Calculated properties

We ran r2SCAN meta-GGA on tetragonal Cu4 Ge3 La2 Sn1 (space group P4̄m2) and found that its energy above the convex hull is 33 meV per atom, its E_coh is 4.38 eV atom⁻¹, its density of states at the Fermi level is 0.36 per eV per atom, its unenhanced Sommerfeld coefficient γ is 8.6 mJ/(mol K²), its ρ is 7.63 g/cm3 and its formation energy E_f calculated with spin–orbit coupling (SOC) is -0.543 eV atom⁻¹.

We ran r2SCAN, harmonic, at constant volume on monoclinic C16 Hf7 N32 Ti1 (space group C2) and found that its constant-volume heat capacity at 298 K (r2SCAN, harmonic approximation) is 896 J/(mol K).

When cubic Rh4 Sr1 Y1 (space group F4̄3m) is calculated with r2SCAN meta-GGA, the energy above the convex hull is 12 meV per atom, the E_coh is 5.13 eV atom⁻¹, the density of states at the Fermi level is 0.69 per eV per atom, the unenhanced Sommerfeld coefficient γ is 9.72 mJ/(mol K²) and the ρ is 8.95 g/cm3.

We ran r2SCAN meta-GGA on tetragonal Cu2 Zn1 Zr2 (space group P4/mbm) and found that its energy above the convex hull is 51 meV per atom, its E_coh is 4.32 eV atom⁻¹, its density of states at the Fermi level is 0.83 per eV per atom, its unenhanced Sommerfeld coefficient γ is 9.75 mJ/(mol K²) and its ρ is 7.37 g/cm3.

When orthorhombic Ge2 La1 Rh1 (space group Cmcm) is calculated with r2SCAN meta-GGA, the specific heat capacity at 300 K is 0.254 kJ/(kg K) and the electronic part of the specific heat is 1.2 J/(mol K).

We ran a learned potential, harmonic, at constant volume, without any electrons' part, on a structure that the potential relaxed and DFT didn't on La3InTe6 (space group P21212) and found that its harmonic heat capacity at 298 K by a learned potential is 244 J/(mol K).

When orthorhombic Co5 Ir1 Mo2 (space group Amm2) (shear strain of +0.75% between the [010] and [100] directions) is calculated with PBEsol+DMFT, the Sommerfeld constant is 36.296 mJ/(mol K²).

We ran PET-OMAD-S (machine-learned potential) on orthorhombic Ag1 Ir1 Ru2 (space group Pmmm) and found that its lowest ω_opt(Γ) (< 0 if imaginary) is 117.6 cm⁻¹, its orientation-averaged linear thermal expansion coefficient αL(300 K) is 9.655 ppm/K, its Grüneisen γ(300 K) is 2.303, its isobaric heat capacity Cp at T = 300 K is 96.44 J/(mol K) and its entropy at 298.15 K is 132.40 J/(mol K).

When monoclinic Co1 Fe1 Si2 (space group P2₁) is calculated with r2SCAN, quasi-harmonic to first order, at constant pressure, with the electrons' part, if any, the CP (r²SCAN, T = 300 K) is 85.2 J/(mol K).

We ran harmonic phonons in HSE06 (with PBEsol+U's Born charges) on monoclinic Ca1 Cr1 La1 O6 V1 (space group Pc) and found that its phonon entropy at 298 K calculated with the HSE06 hybrid functional is 189 J/(mol K), its lattice heat capacity at 298 K from HSE06 harmonic phonons is 193 J/(mol K), its upper edge divided by lower edge of the lowest-frequency gap in the HSE06 phonon spectrum (set to 1 without a gap) is 1.06, its HSE06 hybrid-functional frequency of the top Gamma-point mode excluding the LO shift is 789 cm⁻¹, its largest imaginary phonon frequency (HSE06, given as negative, 0 if none) is 0 cm⁻¹ and its lowest ω_opt(Γ) from HSE06 (< 0 if imaginary) is 93 cm⁻¹.

When monoclinic Cr1 N1 O2 Ti1 (space group Cc) is calculated with r2SCAN, quasi-harmonic to first order, at constant pressure, with the electrons' part, if any, the CP (r²SCAN, T = 300 K) is 91.0 J/(mol K).

We ran r2SCAN meta-GGA on Au3Zn with Ni on 10 of 24 Au sites and In on 3 of 8 Zn sites and found that its volumetric change from elements to compound is -4.66 %, its enthalpy of formation is -0.1004 eV/atom and its formation energy relative to competing phases is 0.0388 eV/atom.

When orthorhombic B1 Ru1 Ti1 (space group Pbam) is calculated with r2SCAN meta-GGA, the energy above the convex hull is 9 meV per atom, the E_coh is 6.56 eV atom⁻¹, the density of states at the Fermi level is 0.28 per eV per atom, the unenhanced Sommerfeld coefficient γ is 1.98 mJ/(mol K²) and the ρ is 7.73 g/cm3.

When trigonal La1 O6 Os1 Sr1 (space group P3̄1c) is calculated with r2SCAN meta-GGA, the energy above the convex hull is 95 meV per atom, the E_coh is 5.72 eV atom⁻¹, the density of states at the Fermi level is 0.49 per eV per atom, the unenhanced Sommerfeld coefficient γ is 10.35 mJ/(mol K²), the ρ is 6.08 g/cm3 and the formation energy E_f calculated with spin–orbit coupling (SOC) is -2.289 eV atom⁻¹.

We ran r2SCAN meta-GGA on orthorhombic B2 Ga1 Ti2 (space group Cmmm) and found that its energy above the convex hull is 69 meV per atom, its E_coh is 5.73 eV atom⁻¹, its density of states at the Fermi level is 0.32 per eV per atom, its unenhanced Sommerfeld coefficient γ is 3.80 mJ/(mol K²) and its ρ is 5.56 g/cm3.

When tetragonal Au2 Ir1 Zn5 (space group I4/mmm) is calculated with r2SCAN meta-GGA, the energy above the convex hull is 34 meV per atom, the E_coh is 2.89 eV atom⁻¹, the density of states at the Fermi level is 0.24 per eV per atom, the unenhanced Sommerfeld coefficient γ is 4.48 mJ/(mol K²), the ρ is 12.93 g/cm3 and the formation energy E_f calculated with spin–orbit coupling (SOC) is -0.219 eV atom⁻¹.

We ran r2SCAN meta-GGA on Au5AlBi (space group P4/mmm) and found that its energy above the convex hull is 101 meV per atom, its E_coh is 3.34 eV atom⁻¹, its density of states at the Fermi level is 0.32 per eV per atom, its unenhanced Sommerfeld coefficient γ is 5.32 mJ/(mol K²), its ρ is 14.46 g/cm3 and its formation energy E_f calculated with spin–orbit coupling (SOC) is -0.044 eV atom⁻¹.

When tetragonal Be2 Ge1 N4 Si1 (space group I4̄2m) is calculated with r2SCAN, harmonic, at constant volume, the constant-volume heat capacity at 298 K (r2SCAN, harmonic approximation) is 107.2 J/(mol K).

We ran r2SCAN, harmonic on tetragonal Fe3 Ni13 (space group P4/mmm) and found that its r2SCAN ratio of the top to the bottom of the first phonon gap (1 if gapless) is 1, its zero-point energy (r2SCAN) is 39.2 meV per atom and its DFT (r2SCAN) vibrational entropy at T = 298 K is 424 J/(mol K).

We ran PBEsol+DMFT on cubic Cu1 Hf1 In1 Ni1 (space group F4̄3m) and found that its Sommerfeld constant is 4.212 mJ/(mol K²).

When tetragonal ordered Hf₀.₇₅Ti₀.₂₅Rh (space group P4/mmm) is calculated with r2SCAN meta-GGA, the energy above the convex hull is 82 meV per atom, the E_coh is 6.53 eV atom⁻¹, the density of states at the Fermi level is 0.89 per eV per atom, the unenhanced Sommerfeld coefficient γ is 4.22 mJ/(mol K²), the ρ is 12.46 g/cm3 and the formation energy E_f calculated with spin–orbit coupling (SOC) is -0.848 eV atom⁻¹.

We ran r2SCAN meta-GGA on CuGa₂ alloyed with Pt at 1 of 7 Cu positions and In at 3 of 14 Ga positions and found that its volumetric change from elements to compound is -7.34 %, its enthalpy of formation is -0.117 eV/atom and its formation energy relative to competing phases is 0.035 eV/atom.

When Zn3Al2 (space group R-3m) is calculated with r2SCAN meta-GGA, the energy above the convex hull is 28 meV per atom, the E_coh is 2.29 eV atom⁻¹, the density of states at the Fermi level is 0.26 per eV per atom, the unenhanced Sommerfeld coefficient γ is 3.05 mJ/(mol K²) and the ρ is 5.50 g/cm3.

We ran r2SCAN meta-GGA on hexagonal Ag2 In3 Sc3 (space group P6̄2m) and found that its energy above the convex hull is 37 meV per atom, its E_coh is 3.54 eV atom⁻¹, its density of states at the Fermi level is 0.56 per eV per atom, its unenhanced Sommerfeld coefficient γ is 10.56 mJ/(mol K²) and its ρ is 6.75 g/cm3.